DFT results

[DFT (r2SCAN)] hexagonal CaAl2O4: phonon contribution to the Helmholtz free energy (T = 50 K) = 82 meV per atom, phonon contribution to the Helmholtz free energy (T = 100 K) = 81 meV per atom, phonon contribution to the Helmholtz free energy (T = 200 K) = 73 meV per atom, phonon contribution to the Helmholtz free energy (T = 298 K) = 60 meV per atom, phonon contribution to the Helmholtz free energy (T = 600 K) = -15 meV per atom, phonon contribution to the Helmholtz free energy (T = 1000 K) = -166 meV per atom
[DFT (r2SCAN)] Ca-Ga compound Ca3Ga5 (Cmcm, No. 63): electrical resistivity along the a axis at 300 K = 18 μΩ-cm, b-axis resistivity at 300 K = 70 μΩ-cm, resistivity parallel to c at 300 K = 47 μΩ-cm
[PBEsol+DMFT] manganese gallium germanide Mn6GaGe (P4/mmm, No. 123) (remark: not the ground state): long-time d-shell moment in the paramagnet (maximum over sites) = 2.188 Bohr magnetons, largest equal-time local magnetic moment of any d shell = 2.752 Bohr magnetons
[DFT (r2SCAN)] MnAsS (Pmn2_1, No. 31), (010) slab, terminated by S over Mn: surface energy = 0.9 J m⁻²
[hybrid DFT (HSE06)] amorphous Al-Si-Y-O (cation ratio Al:Si:Y = 44:42:14) (remark: a learned potential made the glass): calculated band gap including tail states = 5.595 eV
[DFT (r2SCAN)] La-Sc-Ir compound LaSc5Ir4 (P4/mmm, No. 123): Sc–Ir nearest-neighbor distance = 2.74 Å, shortest La–La distance = 3.21 Å
[hybrid DFT (HSE06)] Sn3Ge2C (I-4m2), +2% uniaxial strain along [001] (remark: without LO-TO splitting): highest Γ-point phonon frequency = 469 1/cm
[optB88-vdW] Fe-Ir-Zn compound FeIr2Zn (P4/mmm, No. 123), ε_biax = +1% in the (001) plane: electronic density of states near the Fermi level (within about 0.4 eV) = 0.852 states/eV per atom, largest single-site spin moment (m_max) = 2.386 Bohr magnetons
[r²SCAN+rVV10] Sc3InN(110) on top of SiSe2(010): minimum interfacial distance = 2.57 Å, potential step due to the interface dipole = -1.43 eV
[r²SCAN + spin-orbit coupling] C6H6F4N2O3 (P2_1, No. 4): spin splitting ΔE_VB = 0.00 meV, SOC-induced conduction-band spin splitting = 0.00 meV
[r²SCAN + spin-orbit coupling] actinium bismuth cadmium oxide AcBiCd2O6 (R3, No. 146): spin splitting ΔE_VB = 50 meV, SOC-induced conduction-band spin splitting = 0.00 meV, coefficient α of the linear-in-k spin splitting in the conduction band = 0.09 eV Å
[r²SCAN with HSE06 band edges] cassiterite (SnO2), Sn vacancy (VSn), growth conditions giving the lowest defect formation energy: E_f(q = +3, E_F = E_VBM) = 6.14 eV, E_f(q = 0, E_F = E_VBM) = 9.03 eV, E_f(q = -1, E_F = E_VBM) = 11.41 eV, E_f(q = -3, E_F = E_VBM) = 15.10 eV
[DFT (r2SCAN)] Mg-Au-Zn compound MgAuZn (I4mm, No. 107): formation energy = -0.4 eV atom⁻¹
[DFT (PBEsol)] iridium boride Ir4B (R-3m, No. 166): electronic density of states near the Fermi level (within about 0.2 eV) = 0.900 states/eV per atom
[r²SCAN+rVV10 with HSE06 band edges] InAl4Sb5 (Imm2), interstitial H, in the growth that favours it most: E_f(q = +1, E_F = E_VBM) = 1.46 eV, E_f(q = -1, E_F = E_VBM) = 2.34 eV
[r²SCAN+rVV10] C9H12ClCuN5O6 (P-1, No. 2): formation energy = -0.3 eV atom⁻¹